Simulation summary

* ZnGaAlTe3Se (space group P1): r²SCAN and r²SCAN+rVV10 electronic permittivity 7.74, ionic permittivity 2.57, refractive index 2.78, birefringence 0.079, reflectance below the gap 0.222, electronic polarisability 33.1 Å³ per formula unit
* Sn2Sb2Te5 (space group P-3m1), n-type carriers: HSE06 + spin-orbit coupling highest power factor over relaxation time (with a coefficient of at least 100 microvolt per K, 300 K) 3.4 ×10¹⁰ W/(m K² s)
* VSe2H, sheet, two layers, parallel, Se over Se: LDA ionization energy 5.90 eV
* alpha-GaPO4, interstitial lithium (Li_i): r²SCAN with HSE06 band edges (remark: further charges may be stable) unpaired electrons (charge +1) 0.00, unpaired electrons (charge 0) 1
* Ni2Be4Si (space group P63mc): r2SCAN plasma frequency 2.46 eV, rms Fermi velocity 4.70 ×10⁵ m/s, resistivity times mean free path 43.1 ×10⁻¹⁶ Ω m², lowest plasma frequency 2.43 eV, highest plasma frequency 2.48 eV, resistivity times mean free path along best axis 41.2 ×10⁻¹⁶ Ω m²
* Ho3CuSiSe7 (space group P63): r2SCAN nearest neighbours (Si–Se) 2.26 Å, nearest neighbours (Cu–Se) 2.34 Å, nearest neighbours (Ho–Se) 2.84 Å
* BaMg2Zn2 (space group C2/m): PBEsol (remark: without LO-TO splitting) highest zone-center phonon frequency 234 cm-1
* Mg3HgS2Te2 (space group P3m1): HSE06 formation energy -1.01 eV/atom